Computed values

r2SCAN predicts that ZrCa$_{2}$O$_{4}$ [No. 55] (300 K) has a median speed (heat carriers along the best direction) of 3.4 km/s and a median lifetime (heat carriers along the best direction) of 3.9 ps.
r2SCAN gives ordered Ga$_{0.5}$Al$_{0.5}$Bi [No. 39] a reflectance at 589 nm of 44.07 %, a refractive index at 589 nm of 3.555, an extinction coefficient at 589 nm of 2.163, a refractive index at 193 nm of 0.727 and an extinction coefficient at 193 nm of 2.085.